Computed values

barium lanthanum tantalum oxide (Ba₃LaTa₃O₁₂) [R3m] by DFT-r2SCAN => mass per unit volume 8.08 g cm⁻³, ΔE vs. competing phases 42 meV/atom, energy of cohesion 6.92 eV per atom
TlScS2 [P63/mmc] by DFT-r2SCAN => mass per unit volume 5.61 g cm⁻³, energy of cohesion 4.60 eV per atom
CuSe₃S₆ [C2] by DFT-PBE => mass per unit volume 2.24 g cm⁻³, ΔE vs. competing phases 76 meV/atom, energy of cohesion 2.94 eV per atom
A15 SnTa₃ by DFT-r2SCAN => mass per unit volume 14.81 g cm⁻³
LiScO2 [R-3m] by DFT-r2SCAN => mass per unit volume 3.44 g cm⁻³, energy of cohesion 6.03 eV per atom
intermetallic Li₅AuBi₂ [R3̄m] by r2SCAN+rVV10 => mass per unit volume 6.30 g cm⁻³, energy of cohesion 2.61 eV per atom, density of states at the Fermi level 0.114 per eV per atom
intermetallic Gd₃RhIr₂Sn₃ [P6̄2m] by DFT-r2SCAN => mass per unit volume 11.38 g cm⁻³, ΔE vs. competing phases -2 meV/atom, energy of cohesion 5.50 eV per atom, density of states at the Fermi level 0.65 per eV per atom
lithium scandium diphosphate [C2] by DFT-r2SCAN => mass per unit volume 3.02 g cm⁻³, ΔE vs. competing phases 7 meV/atom, energy of cohesion 5.77 eV per atom
silver oxide (Ag₈O₃) [P3̄m1] by DFT-r2SCAN => mass per unit volume 9.16 g cm⁻³, ΔE vs. competing phases 53 meV/atom, density of states at the Fermi level 0.31 per eV per atom
lithium copper cobalt oxide (Li₂CuCoO₄) [P2/m] by r2SCAN+U => mass per unit volume 5.02 g cm⁻³
L21 InZrPd₂ by DFT-r2SCAN => mass per unit volume 9.76 g cm⁻³, ΔE vs. competing phases -37 meV/atom, energy of cohesion 4.82 eV per atom, density of states at the Fermi level 0.65 per eV per atom
samarium orthotantalate [P2/c] by DFT-r2SCAN => mass per unit volume 8.52 g cm⁻³, ΔE vs. competing phases -69 meV/atom [expt.: SmTaO4 (C2/c): density 8.55 g/cm³ (X-ray diffraction)]
strontium rhenium nitride (SrRe₂N₄) [Cmm2] by DFT-r2SCAN => mass per unit volume 9.63 g cm⁻³, ΔE vs. competing phases -160 meV/atom, energy of cohesion 5.82 eV per atom
lithium bismuth oxide (LiBiO₂) [Fdd2] by r2SCAN+rVV10 => mass per unit volume 7.58 g cm⁻³, ΔE vs. competing phases 145 meV/atom, energy of cohesion 3.94 eV per atom
silver nickel oxide (Ag₂NiO₂) [C2/m] by DFT-r2SCAN => mass per unit volume 8.53 g cm⁻³, ΔE vs. competing phases 34 meV/atom, energy of cohesion 3.82 eV per atom, density of states at the Fermi level 0.32 per eV per atom
strontium zinc gallium sulfide (Sr₂ZnGaS) [R3m] by DFT-r2SCAN => mass per unit volume 4.29 g cm⁻³, ΔE vs. competing phases 47 meV/atom, energy of cohesion 3.37 eV per atom, density of states at the Fermi level 0.40 per eV per atom
cesium manganese copper arsenide (CsMnCu₃As₂) [P3̄m1] by r2SCAN+rVV10 => mass per unit volume 6.35 g cm⁻³, ΔE vs. competing phases 60 meV/atom, energy of cohesion 3.52 eV per atom, density of states at the Fermi level 0.31 per eV per atom
cobalt nickel hydride (CoNiH₂) [R3̄m] by DFT-r2SCAN => mass per unit volume 7.74 g cm⁻³, ΔE vs. competing phases 69 meV/atom, energy of cohesion 3.46 eV per atom, density of states at the Fermi level 0.50 per eV per atom
Cs2ZnClF3 [Pnma] by DFT-r2SCAN => mass per unit volume 4.06 g cm⁻³, ΔE vs. competing phases 37 meV/atom, energy of cohesion 3.57 eV per atom
Ge₂InSb₃Te₄Se₄ [Cm] by DFT-PBEsol => mass per unit volume 6.124 g cm⁻³, average nearest-neighbor distance 2.735 Å, a 12.76 Å, b lattice parameter 5.732 Å, unit-cell edge length c 12.01 Å, β (conventional cell) 116.3 degrees
intermetallic CaIr₂In₉ [P6/mmm] by DFT-r2SCAN => mass per unit volume 8.38 g cm⁻³, energy of cohesion 3.45 eV per atom, density of states at the Fermi level 0.29 per eV per atom
barium neodymium copper selenide (BaNdCuSe₃) [Cmcm] by DFT-PBE => mass per unit volume 5.85 g cm⁻³, ΔE vs. competing phases -56 meV/atom
cesium tantalum selenide (CsTaSe₃) [Cmc2₁] by r2SCAN+rVV10 => mass per unit volume 6.05 g cm⁻³, energy of cohesion 4.62 eV per atom
Sr2Cu2CoO2Se2 [I4/mmm] by DFT-r2SCAN => mass per unit volume 6.07 g cm⁻³, ΔE vs. competing phases 31 meV/atom, energy of cohesion 4.50 eV per atom
VF4 [P21/c] by r2SCAN+U+rVV10 => mass per unit volume 3.49 g cm⁻³, ΔE vs. competing phases -37 meV/atom [expt.: density 3.15 g/cm³ (293 K, pyknometry)]
Zr₇P₆Te₂ [P3̄m1] by r2SCAN+rVV10 => mass per unit volume 5.81 g cm⁻³, ΔE vs. competing phases 31 meV/atom, energy of cohesion 5.99 eV per atom, density of states at the Fermi level 0.42 per eV per atom
VCo3Be2 [P-3m1] by DFT-PBEsol => mass per unit volume 7.17 g cm⁻³, density of states at the Fermi level 0.33 per eV per atom
half-Heusler GaLiSi by DFT-r2SCAN => mass per unit volume 3.52 g cm⁻³, ΔE vs. competing phases 37 meV/atom, energy of cohesion 3.24 eV per atom
Pb₃SF₄ [P2/m] by DFT-PBEsol => mass per unit volume 7.90 g cm⁻³
intermetallic BaMg₂AgIn [I4mm] by DFT-r2SCAN => mass per unit volume 4.77 g cm⁻³, ΔE vs. competing phases 39 meV/atom, energy of cohesion 2.43 eV per atom, density of states at the Fermi level 0.87 per eV per atom
TiMn2 [P63/mmc] by DFT-r2SCAN => mass per unit volume 6.15 g cm⁻³, energy of cohesion 3.85 eV per atom, density of states at the Fermi level 0.561 per eV per atom
GdFeO3-type PaNaO₃ by DFT-r2SCAN => mass per unit volume 6.92 g cm⁻³, ΔE vs. competing phases 9 meV/atom, energy of cohesion 6.50 eV per atom